According to DFT-r2SCAN, IrCuS₂ (C2/m, monoclinic) has a calculated volume deformation potential of the minimum direct band gap of 0.46 eV and a bulk modulus of 116 GPa.
At the DFT-r2SCAN level, InZrTaO6 (P-31c) shows a calculated volume deformation potential of the minimum direct band gap of -3.39 eV and a bulk modulus of 166 GPa.
According to r²SCAN+U, LiNbO3-type ScFeO₃ has a calculated volume deformation potential of the minimum direct band gap of -1.38 eV, a logarithmic volume derivative of the magnetic moment of 0.13 and a bulk modulus of 193 GPa.
According to r²SCAN+U, Ta₂FeMg₂O₈ (C2/c, monoclinic) has a calculated volume deformation potential of the minimum direct band gap of 4.90 eV, a logarithmic volume derivative of the magnetic moment of -0.01 and a bulk modulus of 142 GPa.
According to DFT-r2SCAN, PdMgF₄ (Cmmm, orthorhombic) has a calculated volume deformation potential of the minimum direct band gap of -1.90 eV, a logarithmic volume derivative of the magnetic moment of 0.02 and a bulk modulus of 95.5 GPa.
At the DFT-r2SCAN level, Zn4Ta2O9 (P-1) shows a calculated volume deformation potential of the minimum direct band gap of 1.28 eV and a bulk modulus of 133 GPa.
At the DFT-r2SCAN level, ferroelectric tin hexathiohypodiphosphate shows a calculated volume deformation potential of the minimum direct band gap of 2.16 eV.